DFT results

compound, space group, method, remark, enthalpy of mixing ΔH_mix from the Fm-3m end members Mg2Ge and Zn2Ge [meV/atom]
Mg3Zn5Ge4, "P-43m, no. 215", LDA, doubtful: it includes the strain energy of another functional's geometry, -10.70